At the r²SCAN level, LaNiSn in Pnma shows a Ni quadrupolar coupling constant C_Q (absolute value) of 6.73 MHz, a highest nuclear quadrupole resonance frequency of nickel of 3.64 MHz, an electric field gradient V_zz at Sn of -2.95 ×10²¹ V/m² and a quadrupole asymmetry parameter for tin of 0.99.